First-principles data

r²SCAN+SOC run on PtTiO4 (I41md) (remark: The undoped crystal's own electrons and holes change the coefficient by 10 μV/K or more up to 10¹⁹ per cm³ at 900 K, and the second set's often at heavier doping and lower temperature too. Those values hang on the gap, and on giving electrons and holes the same relaxation time. r2SCAN usually makes a gap too narrow. HSE06 gives these bands a gap of 2.34 eV) finished: undoped Seebeck coefficient (a, 600 K) = -337 μV/K, undoped Seebeck coefficient (a, 900 K) = -277 μV/K, undoped Seebeck coefficient (c, 600 K) = -194 μV/K, undoped Seebeck coefficient (c, 900 K) = -156 μV/K
MACE-MPA-0 (machine-learned potential) run on Co3Ni2 (R-3m) (remark: without LO-TO splitting) finished: highest zone-center phonon frequency = 252 cm-1
r²SCAN with HSE06 band edges run on tilasite (CaMg(AsO4)F), magnesium-site vacancy, defect formation energy minimized over growth conditions finished: formation energy with Fermi level in mid gap = 2.57 eV
SevenNet-0 (machine-learned potential) run on Sc5AlN6 (Pmmm) finished: lowest optical phonon at the zone centre (negative if imaginary) = -139.3 cm⁻¹